| Compound | Space group | Theory | Remark | Result |
|---|---|---|---|---|
| Ti<sub>4</sub>CrN<sub>4</sub> | I4/m, tetragonal | HSE06 | another spin order may be lower | magnetic moment per formula unit 2.18 μB |
| tetragonal Co2TbB2 | I4/mmm, No. 139 | r²SCAN | not the ground state | total magnetic moment 6.11 μB/formula unit |
| Li<sub>2</sub>NiO<sub>2</sub> | P-3m1, trigonal | PBEsol | other calculations of this phase find no net moment | magnetic moment 2.0 μB/formula unit |
| NiCuAl | P-3m1, trigonal | r²SCAN | - | net magnetic moment 0.00 μB per formula unit |